{"formula": "Pd₁₉Tl₅", "sg": "Pmm2, orthorhombic", "case": "(001) face", "xc": "RPBE", "O adsorption energy (RPBE) [eV]": 1.51}
{"formula": "NiPd₆Bi₄Te₄", "sg": "P3m1, trigonal", "case": "(0001) face", "xc": "RPBE", "O adsorption energy (RPBE) [eV]": 1.61, "RPBE-calculated adsorption energy E_ads for OH [eV]": 0.96, "relative adsorption energy E_ad(O) − E_ad(OH) at the RPBE level [eV]": 0.65}